Within r2SCAN+rVV10, Tb(101̄0) [P6₃/mmc] with a Na(110) [Im3̄m] overlayer is found to have a work of separation of 0.920 J/m², a shortest distance across of 3.44 Å and a contact potential of -0.491 eV. Ra(110) [Im3̄m] with a NbN(100) [Fm3̄m] overlayer was studied in r2SCAN+rVV10, where its work of separation equals 0.99 J/m², its shortest distance across equals 2.87 Å and its contact potential equals 0.82 eV. Within r2SCAN+rVV10, Mg₂Sn(111) [Fm3̄m] with a LaSe(100) [Fm3̄m] overlayer (remark: this method failed a lab check: work of separation) is found to have a work of separation of 0.876 J/m². PtSi(011) [Pnma] with a MoSi₂(101) [I4/mmm] overlayer was studied in r2SCAN+rVV10, where its work of separation equals 2.50 J/m², its shortest distance across equals 2.23 Å and its contact potential equals 0.11 eV. Within r2SCAN+rVV10, CaAgP(101̄0) [P6̄2m] with a HfSi₂(021) [Cmcm] overlayer (remark: this method failed a lab check: work of separation) is found to have a work of separation of 1.92 J/m². Within r2SCAN+rVV10, MgTe₂O₅(110) [Pbcn] with a CuInO₂(011̄2) [R3̄m] overlayer is found to have a work of separation of 1.04 J/m², a shortest distance across of 2.09 Å and an interface dipole of -0.0786 eV. Pm-3m RuAl(110) on P21/m ZrS3(001) was studied in r2SCAN+rVV10 (remark: this method failed a lab check: work of separation), where its work of separation equals 1.81 J/m². ZnIn₂Te₄(001) [I4̄] with a NaCl(100) [Fm3̄m] overlayer, lattice match 2 was studied in r2SCAN+rVV10, where its work of separation equals 0.209 J/m², its shortest distance across equals 2.71 Å and its interface dipole equals -0.846 eV. Within r2SCAN+rVV10, ZrO₂(001) [P4₂/nmc] with an Os(101̄1) [P6₃/mmc] overlayer, lattice match 2 (remark: this method failed a lab check: work of separation) is found to have a work of separation of 1.77 J/m². Te(101̄0) [P3₁21] with a SrO(100) [Fm3̄m] overlayer, lattice match 2 was studied in r2SCAN+rVV10, where its work of separation equals 0.442 J/m², its shortest distance across equals 2.24 Å and its interface dipole equals -1.29 eV. Within r2SCAN+rVV10, P63/mmc La(0001) on R3m NiS(11-20) is found to have a work of separation of 3.75 J/m², a shortest distance across of 2.61 Å and a contact potential of -1.98 eV. Cu₃Ge(100) [Pmmn] with a Li(110) [Im3̄m] overlayer was studied in r2SCAN+rVV10, where its work of separation equals 1.88 J/m², its shortest distance across equals 2.41 Å and its contact potential equals -1.59 eV. MgO(100) [Fm3̄m] with a FeGa₃(001) [P4₂/mnm] overlayer was studied in r2SCAN+rVV10, where its work of separation equals 0.78 J/m², its shortest distance across equals 2.08 Å and its interface dipole equals 1.40 eV. Within r2SCAN+rVV10, I41/amd Sn(110) on P63/mmc Ti2GaC(0001) is found to have a work of separation of 3.22 J/m², a shortest distance across of 2.76 Å and a contact potential of -0.300 eV. Gd₃NbO₇(111) [Cmcm] with a SrN₆(113) [Fddd] overlayer was studied in r2SCAN+rVV10, where its work of separation equals 1.13 J/m², its shortest distance across equals 2.23 Å and its interface dipole equals -0.77 eV. Within r2SCAN+rVV10, P42/mnm IrO2(110) on Amm2 BaTiO3(100) (remark: this method failed a lab check: work of separation) is found to have a work of separation of 2.17 J/m².